DFT results

CrMnAs2 [P-3m1] by DFT-r2SCAN -> reflectance (450 nm) 43 %, reflectance (550 nm) 45 %, reflectance (633 nm) 46 %, reflectance (650 nm) 46 %
tetragonal SrCa2 [P4/nmm] by DFT-r2SCAN -> spin polarisation of current -9 %
orthorhombic GaAlBP3 [C222_1] by PET-MAD-S 1.6 (machine-learned potential) -> volume 17.0 Å³ per atom
monoclinic Cs2NiVS4 [C2/c] by DFT-HSE06 -> theoretical band gap 2.11 eV
trigonal Pt6CuZn10 [P-31m] by DFT-r2SCAN -> nearest neighbours (Pt–Zn) 2.54 Å, nearest neighbours (Zn–Zn) 2.60 Å, nearest neighbours (Cu–Zn) 2.74 Å
Sc2Ru5InSi2 [P4/mbm] by DFT-r2SCAN -> volume 15.5 Å³ per atom
Mg2SiO4 [Cmc21], N on O's site, site 4a at 0 0.01 0.25 by DFT-HSE06 -> transition level above valence band (0/-1) 2.35 eV, transition level below conduction band (0/-1) 4.39 eV
C28H38Br2Cu2N2P2PtS2 [P-1] by r2SCAN+rVV10 -> elastic constant (C45) 2.2 GPa, elastic constant (C46) -1.9 GPa, elastic constant (C56) -1.9 GPa